Within r2SCAN, quasi-harmonic to first order, at constant pressure, with the electrons' part, if any, NdCoSi3 (I4mm, #107) is found to have a C_P (r²SCAN, T = 300 K) of 114.0 J/(mol K).

Y4CN (C2/m, #12) was studied in a learned potential, harmonic, at constant volume, without any electrons' part, on a structure that the potential relaxed and DFT didn't, where its harmonic heat capacity at 298 K by a learned potential equals 132.0 J/(mol K).

CoPt6In (P4/mmm, #123) was studied in PBEsol+DMFT (remark: not the ground state), where its γ_el equals 56.240 mJ/(mol K²).

Sc7HfO4N4 (P4/mmm, #123) was studied in r2SCAN, quasi-harmonic to first order, at constant pressure, with the electrons' part, if any, where its C_P (r²SCAN, T = 300 K) equals 323 J/(mol K).

Ni2Ru3Rh6 (P-1) was studied in r2SCAN meta-GGA, where its convex hull distance ΔE_hull equals 64 meV atom⁻¹, its atomization energy per atom equals 5.47 eV atom⁻¹, its electronic DOS g(E_F) equals 1.16 per eV per atom, its unenhanced Sommerfeld coefficient γ equals 30.0 mJ/(mol K²) and its ρ equals 11.91 g/cc.

Co3Al2 (R-3m, #166) (-1.6% axial strain in the [0001] direction) was studied in PBEsol+DMFT, where its γ_el equals 43.525 mJ/(mol K²).

RhTeCl (C2/m, #12) was studied in r2SCAN+rVV10, where its vibrational contribution to the entropy at 50 K equals 10.8 J/(mol K), its vibrational contribution to the entropy at 100 K equals 33.6 J/(mol K), its vibrational contribution to the entropy at 200 K equals 73.5 J/(mol K), its vibrational contribution to the entropy at 298 K equals 100.8 J/(mol K), its vibrational contribution to the entropy at 600 K equals 151.5 J/(mol K) and its vibrational contribution to the entropy at 1000 K equals 189.3 J/(mol K).

Within r2SCAN meta-GGA, YAlCO (P6_3mc, #186) is found to have a vibrational contribution to the entropy at 50 K of 2.8 J/(mol K), a vibrational contribution to the entropy at 100 K of 13.2 J/(mol K), a vibrational contribution to the entropy at 200 K of 41.2 J/(mol K), a vibrational contribution to the entropy at 298 K of 67.6 J/(mol K), a vibrational contribution to the entropy at 600 K of 126.8 J/(mol K) and a vibrational contribution to the entropy at 1000 K of 175.2 J/(mol K).

Within PBEsol+DMFT, NbNi (P4/mmm, #123) is found to have a γ_el of 5.584 mJ/(mol K²).

Within r2SCAN meta-GGA, MoB3 (R-3m, #166) is found to have a frequency of the lowest Γ-point optical mode (negative values denote imaginary frequencies) of 246.9 cm-1, an average linear CTE at room temperature of 4.000 ppm/K, an average Grüneisen parameter at room temperature of 1.255, a Cp (300 K) of 58.72 J/(mol K) and a S at 298.15 K of 41.36 J/(mol K).

Sc2ZrGaN (P4/mmm) was studied in r2SCAN meta-GGA, where its convex hull distance ΔE_hull equals 67 meV atom⁻¹, its atomization energy per atom equals 5.46 eV atom⁻¹, its electronic DOS g(E_F) equals 0.46 per eV per atom, its unenhanced Sommerfeld coefficient γ equals 5.35 mJ/(mol K²) and its ρ equals 5.22 g/cc.

Co2P-type MnFeP was studied in r2SCAN meta-GGA, where its molar heat capacity at constant volume at 50 K equals 7.5 J/(mol K), its molar heat capacity at constant volume at 100 K equals 29.1 J/(mol K), its molar heat capacity at constant volume at 200 K equals 54.9 J/(mol K), its molar heat capacity at constant volume at 298 K equals 64.5 J/(mol K), its molar heat capacity at constant volume at 600 K equals 72.0 J/(mol K) and its molar heat capacity at constant volume at 1000 K equals 73.8 J/(mol K).

NiPt (R-3m, #166) (+2.25% equibiaxial strain in (10-10)) was studied in PBEsol+DMFT, where its γ_el equals 26.08 mJ/(mol K²). Experiment gives unstrained Pt0.5Ni0.5 (alloy, disordered fcc, Fm-3m) a Sommerfeld coefficient of 12.81 mJ/(mol K²) (polycrystal, disordered, low-temperature specific heat).

Within a learned potential, harmonic, on a structure that the potential relaxed and DFT didn't, ZnTiN2 (P3m1) is found to have an ω_upper/ω_lower of the lowest phonon gap (MLIP, 1 if none) of 1.09, a vibrational zero-point energy calculated with a machine learning force field of 68.7 meV atom⁻¹ and a harmonic lattice entropy at 298 K from ML force field phonons of 76.0 J/(mol K).

Within r2SCAN meta-GGA, BaSr4Al9 (R-3m) is found to have a convex hull distance ΔE_hull of 0.0 meV atom⁻¹, an atomization energy per atom of 3.27 eV atom⁻¹, an electronic DOS g(E_F) of 0.42 per eV per atom, an unenhanced Sommerfeld coefficient γ of 13.7 mJ/(mol K²) and a ρ of 3.37 g/cc.

IrPt (R-3m) was studied in r2SCAN meta-GGA, where its frequency of the lowest Γ-point optical mode (negative values denote imaginary frequencies) equals 110.0 cm-1, its average linear CTE at room temperature equals 7.810 ppm/K, its α_⊥c(300 K) equals 7.390 ppm/K, its α_c at room temperature equals 8.650 ppm/K, its average Grüneisen parameter at room temperature equals 2.713 and its Cp (300 K) equals 50.96 J/(mol K).

melt-quenched amorphous SiC4 (3.013 g/cc) was studied in r2SCAN+rVV10 (remark: a learned potential made the glass), where its vibrational entropy at 300 K equals 0.817 k_B per atom and its ZPE equals 140 meV atom⁻¹.

Within PBEsol+DMFT, Co4Pd3Cu (Immm, #71) is found to have a γ_el of 222.40 mJ/(mol K²).

Sr2SnSbAs (P21/m) was studied in r2SCAN+rVV10, where its vibrational contribution to the entropy at 50 K equals 38.5 J/(mol K), its vibrational contribution to the entropy at 100 K equals 95.0 J/(mol K), its vibrational contribution to the entropy at 200 K equals 171.0 J/(mol K), its vibrational contribution to the entropy at 298 K equals 218.5 J/(mol K), its vibrational contribution to the entropy at 600 K equals 304.5 J/(mol K) and its vibrational contribution to the entropy at 1000 K equals 368.0 J/(mol K).

melt-quenched amorphous Si-La-Hf-O (cation ratio Si:La:Hf = 50:30:20) was studied in r2SCAN+rVV10 (remark: a learned potential made the glass), where its vibrational entropy at 300 K equals 2.26 k_B per atom and its ZPE equals 81.9 meV atom⁻¹.

LaAgGeTe3 (P2_1/m, #11) was studied in r2SCAN+rVV10, where its vibrational contribution to the entropy at 50 K equals 52.2 J/(mol K), its vibrational contribution to the entropy at 100 K equals 127.8 J/(mol K), its vibrational contribution to the entropy at 200 K equals 222.6 J/(mol K), its vibrational contribution to the entropy at 298 K equals 280.2 J/(mol K), its vibrational contribution to the entropy at 600 K equals 384.0 J/(mol K) and its vibrational contribution to the entropy at 1000 K equals 460.2 J/(mol K).

Ni4Rh4Zn (I4/mmm, #139) was studied in r2SCAN meta-GGA, where its convex hull distance ΔE_hull equals 55 meV atom⁻¹, its atomization energy per atom equals 4.69 eV atom⁻¹, its electronic DOS g(E_F) equals 0.73 per eV per atom, its unenhanced Sommerfeld coefficient γ equals 15.57 mJ/(mol K²) and its ρ equals 10.49 g/cc.

Mo3Au5 (Cmmm, #65) (in the unit cell of Cr3Au5) was studied in PBEsol+DMFT, where its γ_el equals 36.376 mJ/(mol K²).

Hf6Fe5Rh (Immm, #71) was studied in r2SCAN meta-GGA, where its convex hull distance ΔE_hull equals 46 meV atom⁻¹, its atomization energy per atom equals 5.85 eV atom⁻¹, its electronic DOS g(E_F) equals 0.41 per eV per atom, its unenhanced Sommerfeld coefficient γ equals 11.6 mJ/(mol K²), its ρ equals 12.72 g/cc and its E_form (SOC) equals -0.285 eV atom⁻¹.